Q: What does r²SCAN+U give for CoF4 (cobalt fluoride) (I-43m)?
A: The magnetic moment is 5.0 μB/formula unit.

Q: What does mBEEF give for MnFe2PtNi4 intermetallic (P4/mmm) (remark: another spin order may be lower)?
A: The total magnetic moment is 12.83 μB/formula unit.

Q: What does r²SCAN give for PF3 (P213)?
A: The magnetic moment is 0.00 μB/formula unit.

Task: estimate the PBEsol result for L12 PtFe3.
Answer: magnetic moment 8.38 μB per formula unit

Q: What does HSE06 give for cubic BaZrO3 (Pm-3m)?
A: The magnetic moment is 0.00 μB per formula unit.

Task: estimate the LDA result for RhCo4 intermetallic (I4/m).
Answer: net moment 7.35 μB per formula unit

Q: What does PBEsol give for SrAgScS3 (Cmcm)?
A: The magnetic moment is 0.00 μB/formula unit.

Q: What does r²SCAN give for BeCN2 (I-4m2)?
A: The magnetic moment is 0.00 μB per formula unit.

Task: estimate the rev-vdW-DF2 result for ZrBrCl2 (Cmcm).
Answer: net moment 0.00 μB per formula unit

Q: What does r²SCAN+rVV10 give for Rb2Pu2TiSe6 (rubidium plutonium titanium selenide) (C2/m)?
A: The net magnetic moment is 10.00 μB/formula unit.

Q: What does PBEsol give for IrO3 (iridium oxide) (R-3c)?
A: The total magnetic moment is 0.00 μB per formula unit.

Q: What does PBEsol give for Co8RhIr (P3m1) (remark: another spin order may be lower)?
A: The net magnetic moment per formula unit is 13.63 μB.

Task: estimate the r²SCAN+rVV10 result for CdSiAs2 (P-4m2).
Answer: net magnetic moment 0.00 μB/formula unit

Task: estimate the r²SCAN result for CuBa2O2Cl2 (I4/mmm).
Answer: net magnetic moment per formula unit 0.00 μB

Q: What does r²SCAN give for Ba3Bi2RuO9 (barium bismuth ruthenium oxide) (P-3c1)?
A: The net moment is 0.00 μB/formula unit.

Q: What does r²SCAN give for Mg2NbB4 (magnesium niobium boride) (Immm)?
A: The magnetic moment is 0.00 μB/formula unit.